Computed values

Crystal, Symmetry, System, Method, Remark, Result
Nb14WFe, P4/mmm, -, DFT-r2SCAN, -, ⟨q_Bader⟩(Nb) 0.12 e; ⟨q_Bader⟩(W) -0.99 e; ⟨q_Bader⟩(Fe) -0.71 e
YAg(110) on InSe(0001) [P-6m2], -, -, r²SCAN+rVV10, -, shortest film–substrate distance 2.66 Å; interface dipole -1.92 eV
tetragonal CaMg4Ag2 intermetallic, P4_2/mnm, -, DFT-r2SCAN, -, worst-axis ρ_0λ 15.3 ×10⁻¹⁶ Ω m²
orthorhombic Ta3TiCo2 intermetallic, Fmm2, -, DFT (LDA), -, electronic DOS in a window of about ±0.4 eV centered on the Fermi energy 0.991 states/eV per atom
orthorhombic Co5Ir intermetallic, Pmmn, -, DFT-r2SCAN, -, ħω_p 5.66 eV; root-mean-square Fermi velocity 4.61 ×10⁵ m/s; ρλ 8.29 ×10⁻¹⁶ Ω m²; smallest principal plasma frequency 5.61 eV; Drude plasma energy (maximum over directions) 5.76 eV; product of resistivity and electron mean free path along the most favourable axis 7.60 ×10⁻¹⁶ Ω m²
tetragonal tantalum gallium germanide Ta5GaGe2, I4/mcm, -, DFT-r2SCAN, -, density of states at the Fermi energy including spin-orbit interaction 0.11 per eV per atom
orthorhombic cesium copper plutonium selenide CsCuPuSe3, Cmcm, -, r²SCAN+rVV10, -, electron effective mass m* 9.80 m_0
hexagonal calcium copper antimonide CaCuSb, P6_3/mmc, "Nd_Ca defect, in the growth that favours it most", r²SCAN with HSE06 band edges, -, ΔH_f (E_F = E_VBM + E_g/2) 0.88 eV
aeschynite-type YCrWO6, -, -, r²SCAN+U and HSE06, signs depend on the cell's orientation, piezoelectric coefficient d15 -4.8 pC/N; piezoelectric coefficient d24 2.0 pC/N; piezoelectric coefficient d31 -1.5 pC/N; piezoelectric coefficient d32 1.1 pC/N; piezoelectric coefficient d33 0.1 pC/N
orthorhombic platinum fluoride PtF4, Fdd2, "O_F defect, site 16b at 0.12 0.09 0.26, in the growth that favours it most", r²SCAN with HSE06 band edges, -, "formation energy (charge +1, Fermi level at VBM) 0.36 eV; formation energy (charge 0, Fermi level at VBM) 0.86 eV; formation energy (charge -1, Fermi level at VBM) 3.58 eV"
CsTcHBr6, P-1, -, r²SCAN+rVV10, -, electron DOS effective mass 9.8 m_0; effective density of states in the conduction band at 300 K 7.7e+20 per cm³; splitting between the lowest CB and the next like-spin CB 0.06 eV; effective hole mass 2.8 m_0; valence band DOS mass 2.7 m_0; effective density of states in the valence band at 300 K 1.1e+20 per cm³
hexagonal zirconium manganese phosphide ZrMnP, P-62m, -, DFT-r2SCAN, -, calculated band-gap energy 0.00 eV
tetragonal Sc2Mg2Hf intermetallic, I4/mmm, -, DFT-r2SCAN, -, density of states at the Fermi energy including spin-orbit interaction 0.73 per eV per atom; E_coh with spin-orbit coupling 3.53 eV per atom
orthorhombic potassium sodium iron oxide K2NaFeO3, Cmme, -, r²SCAN+U, -, electron DOS effective mass 0.60 m_0; effective density of states in the conduction band at 300 K 1.2e+19 per cm³; splitting between the lowest CB and the next like-spin CB 0.27 eV; effective hole mass 16 m_0; valence band DOS mass 13 m_0; effective density of states in the valence band at 300 K 1.2e+21 per cm³
rhombohedral PdCu6Au12 intermetallic, R-3, -, DFT-r2SCAN, -, worst-axis ρ_0λ 11.0 ×10⁻¹⁶ Ω m²
orthorhombic Mg2Ag5Al intermetallic, Pbam, -, DFT-r2SCAN, -, ħω_p 7.21 eV; root-mean-square Fermi velocity 11.5 ×10⁵ m/s; ρλ 11.4 ×10⁻¹⁶ Ω m²; smallest principal plasma frequency 6.96 eV; Drude plasma energy (maximum over directions) 7.56 eV; product of resistivity and electron mean free path along the most favourable axis 10.6 ×10⁻¹⁶ Ω m²